HSE06, as a correction to r²SCAN+rVV10 run on orthorhombic Ra2Ba2O(O2)3 in Pmma, #51, (401)-oriented surface (remark: the crystal distorts in a learned potential) finished: surface IP_HSE06 = 4.32 eV, surface HSE06 electron affinity = 0.32 eV
HSE06, as a correction to r²SCAN+rVV10 run on Ta2Ni3Se8 in Pbam, (110) surface finished: surface IP_HSE06 = 5.53 eV, surface HSE06 electron affinity = 4.78 eV